Calculated properties

* LiPt2Zn [P4/mmm]: DFT (r2SCAN) atomic volume 14 Å3/atom
* TiNbCo₄ [F4̄3m, #216]: DFT (PBEsol) a 6.592 Å